rev-vdW-DF2 gives NbSiAs (P4/nmm, tetragonal) a ΔH_f of -0.61 eV atom⁻¹. r2SCAN meta-GGA gives AlRb2CsF6 (F-43m, cubic) a ΔH_f of -3.42 eV atom⁻¹. r2SCAN+U+rVV10 gives MgMn3AsCl5 (P21/m) a ΔH_f of -1.40 eV atom⁻¹. r2SCAN+rVV10 predicts that ferroelectric CsH2PO4 has a ΔH_f of -2.00 eV atom⁻¹. Experimentally, CsH2PO4 (P21/m) has a formation enthalpy of -374 kcal/mol (298 K). SevenNet-l3i5 (machine-learned potential) predicts that AlCuPt2 (I-4m2, tetragonal) has a ΔH_f of -0.60 eV atom⁻¹. DFT (PBE) predicts that TaCo3Si2 (P6/mmm) has a ΔH_f of -0.43 eV atom⁻¹. r2SCAN+D4 gives Al2Hg5Cl8 (P-1, triclinic) a ΔH_f of -1.18 eV atom⁻¹. r2SCAN meta-GGA predicts that PdHgO3 (Cmmm, orthorhombic) has a ΔH_f of -0.38 eV atom⁻¹. PET-OMAD-S+D3(BJ) (machine-learned potential) gives HfZrS4 (P2/m) a ΔH_f of -1.71 eV atom⁻¹. DFT (PBE) gives Sn6Fe6Lu (P6/mmm, hexagonal) a ΔH_f of -0.09 eV atom⁻¹. HSE06+D3 gives TlOH (Pnma, orthorhombic) a ΔH_f of -0.79 eV atom⁻¹. Measurements on TlOH (phase not stated) find a formation enthalpy of -238.9 kJ/mol (298 K). DFT (PBE) predicts that HfRuSi (P-62m) has a ΔH_f of -0.92 eV atom⁻¹. r2SCAN meta-GGA predicts that InPbLiO4 (Imma, orthorhombic) has a ΔH_f of -1.53 eV atom⁻¹. PET-OMat-S (machine-learned potential) predicts that rocksalt CdS has a ΔH_f of -0.51 eV atom⁻¹. Experiment gives CdS (greenockite, P63mc) a formation enthalpy of -161.9 kJ/mol (298.15 K). r2SCAN meta-GGA predicts that BiIn13Ba2Te2 (Cmcm, orthorhombic) has a ΔH_f of -0.44 eV atom⁻¹. MACE-MPA-0+D3(BJ) (machine-learned potential) predicts that CsO3Br (R3m, rhombohedral) has a ΔH_f of -0.96 eV atom⁻¹. Experimentally, CsO3Br (R3m) has a formation enthalpy of -374.5 kJ/mol (single crystal, 298 K).